Lu2Ge2O7 (C2/m) was studied in DFT (r2SCAN), where its bulk modulus equals 139 GPa.
Within r2SCAN+rVV10, Rb4SnSiSe6 (P1, triclinic) is found to have an average volume per atom of 34.2 Å^3/atom.
A neutral Ca vacancy in CaRhCu4 (F-43m) (24-atom cell, from the pure elements) was studied in r2SCAN+D3(BJ)-ATM, where its defect formation energy equals 3.22 eV.
Zn3Al (P4/mmm, tetragonal) was studied in DFT (r2SCAN), where its Im ε_inter at ħω = 0.5 eV equals 88, its Im ε_inter at ħω = 0.75 eV equals 24, its Im ε_inter at ħω = 1 eV equals 18, its Im ε_inter at ħω = 1.25 eV equals 13, its Im ε_inter at ħω = 1.5 eV equals 7.8 and its Im ε_inter at ħω = 2 eV equals 11.
LaSnGe (Cmcm, orthorhombic) was studied in DFT (r2SCAN), where its La 5d partial density of states at the Fermi level per eV per La atom equals 0.75, its La 4f partial density of states at the Fermi level per eV per La atom equals 0.11, its Sn 5s partial density of states at the Fermi level per eV per Sn atom equals 0.069, its Sn 5p partial density of states at the Fermi level per eV per Sn atom equals 0.57, its Ge 4s partial density of states at the Fermi level per eV per Ge atom equals 0.038 and its Ge 4p partial density of states at the Fermi level per eV per Ge atom equals 0.27.
Within r2SCAN + spin-orbit coupling, silver hexacyanocobaltate (P-31m, trigonal) is found to have a valence-band spin-splitting energy of 0.00 meV, a valence-band spin-splitting strength αv of 0.00 eV Å, an energy separation of the spin-split conduction bands of 0.00 meV and a spin-splitting strength α in the conduction band of 0.00 eV Å.
Within HSE06 + spin-orbit coupling, ZnInGeAs3 (Cm, monoclinic) is found to have a me* (lightest direction) of 0.034 m₀, a me* (heaviest direction) of 0.065 m₀, an electron density-of-states effective mass of 0.038 m₀, a conduction-band effective DOS at 300 K of 1.9e+17 per cm³, an effective hole mass of 0.20 m₀ and a smallest eigenvalue of the hole effective mass tensor of 0.085 m₀.
CaMoAsO6 (P312, trigonal) (on the lattice of BaMoAsO6) was studied in LAK, where its electronic density of states near the Fermi level (within about 0.2 eV) equals 0.320 states/eV per atom.